Formula & Symmetry & Method & Tc with μ* = 0.10 [K] & Tc with μ* = 0.16 [K] \\
\hline
LaRh₃ intermetallic & R-3m & r2SCAN & 7.0 & 4.8 \\
scandium zirconium tin carbide (ScZrSnC) & P6₃mc & r2SCAN & 0.00 & 0.00 \\
WPt & Pmma & r2SCAN & 0.28 & 0.00 \\
C15 LaIr₂ & - & PBEsol + SOC & 1.1 & 0.28 \\